First-principles data

Within DFT-r2SCAN, the (110) surface of CuSc3O (Cmcm) is found to have a surface energy γ of 1.46 J m⁻².